Computed values

We ran r2SCAN+rVV10 on the Hf<sub>5</sub>Te<sub>4</sub>(110)/NbIr(100) interface and found that its work of interfacial separation is 2.83 J m⁻², its minimum interfacial distance is 2.57 Å and its work function of Hf<sub>5</sub>Te<sub>4</sub> minus that of NbIr is -0.97 eV. We ran r2SCAN+rVV10 on the Ni(111)/ZnF<sub>2</sub>(100) interface (remark: this method failed a lab check: a work of adhesion's change between two substrates) and found that its work of separation (WoS) is 0.72 J m⁻², its adhesion energy W<sub>ad</sub> (capped at twice the metal's surface energy) is 0.72 J m⁻² and its Young contact angle θ<sub>Y</sub> is 135 deg.